crystal	space group	theory	remark	elastic constant C11 [GPa]	elastic constant C12 [GPa]	elastic constant C13 [GPa]	elastic constant C33 [GPa]	elastic constant C44 [GPa]
OSn2Zr2	P4/mmm	r2SCAN meta-GGA	doubtful: the cell is unstable against strain in DFT	129.5	183.5	58.92	112.8	-28.74